Calculated properties

Crystal; Symmetry; Case; Method; Remark; Result
BaBiAlO4; P21/m; -; r²SCAN; -; volume per atom 18 Å³ per atom
Ba(NO3)Cl; Pnma; Dy_Ba, host decomposition products as atomic reservoirs; r²SCAN with HSE06 band edges; further charges may be stable; formation energy (E_F = E_g/2) 3.04 eV